Task: estimate the GLLB-SC result for C2HgN2 (#122).
Answer: directionally averaged hole effective mass (harmonic mean) 2.938 m_e

Q: What does EV93 give for Cs2MgI4 (#139)?
A: The directionally averaged hole effective mass (harmonic mean) is 1.037 m_e.

Task: estimate the revTPSS result for AgBaIrH6 (#216).
Answer: directionally averaged hole effective mass (harmonic mean) 1.227 m_e

Q: What does DFT-PBEsol give for ScAlPAs (#9)?
A: The directionally averaged hole effective mass (harmonic mean) is 1.236 m_e, the isotropic shear modulus μ (Hill approximation) is 10.14 GPa, the polycrystalline Young's modulus (Hill) is 28.66 GPa, the ν_H is 0.413 and the longitudinal wave speed c_L in a polycrystal is 4.710 km s⁻¹.

Task: estimate the DFT-HSE06 result for RbKAg2Se2 (#99) (remark: doubtful).
Answer: directionally averaged hole effective mass (harmonic mean) 0.826 m_e

Q: What does DFT-PBEsol give for Zr3Si3N8 (#166)?
A: The directionally averaged hole effective mass (harmonic mean) is 0.632 m_e, the isotropic shear modulus μ (Hill approximation) is 82.62 GPa, the polycrystalline Young's modulus (Hill) is 221.5 GPa, the highest Γ-point phonon frequency of the simulation cell is 874.6 1/cm, the mixing enthalpy with respect to Fd-3m Si3N4 and Fd-3m Zr3N4 is 279.7 meV/atom and the ν_H is 0.340.

Q: What does DFT-PBEsol give for NaAl2S3I (Cm) (remark: doubtful)?
A: The directionally averaged hole effective mass (harmonic mean) is 0.727 m_e.

Task: estimate the GAM result for Cu4Mg2TiSnS2Te6 (#8).
Answer: directionally averaged hole effective mass (harmonic mean) 0.538 m_e